Computed values

* monoclinic hafnium dioxide in P2₁/c, no. 14, H-N pair (Hᵢ–N_O): HSE06 (remark: the host may rearrange around N_O–H_i(+6); N_O–H_i(+6) may not be converged; the host may rearrange around N_O(+6); N_O(+6) may not be converged) binding energy (positive if they attract) (Fermi level at the host's own trapped hole's level) -0.96 eV